First-principles data

CaMoSe4 (I41/a) by HSE06 => volume of the conventional unit cell (Z = 4) 672.5 Å³
Rb3TaO8 (I-42m) by r²SCAN => cell volume V 401.3 Å³, number of atoms in the cell 24